First-principles data

With DFT (r2SCAN), we obtain for Zn3PdSc2 (space group #69) a free-carrier plasma frequency of 4.19 eV, a v_F,rms of 4.80 ×10⁵ m/s, a product of electrical resistivity ρ and carrier mean free path λ of 14.5 ×10⁻¹⁶ Ω m², a minimum unscreened plasma frequency of 3.37 eV, a ħω_p (max) of 5.17 eV and a ρ × λ (best axis) of 9.76 ×10⁻¹⁶ Ω m².

Calculations on AlBN2 (space group #160) with GW (G0W0@HSE06) yield a calculated direct gap E_g,dir of 6.144 eV.